1. Sr$_2$Zn$_2$In$_2$CdGa$_3$ (C2): r²SCAN average distance from Ga to its 4 nearest neighbors 2.724 Å, average distance from Cd to its 4 nearest neighbors 2.799 Å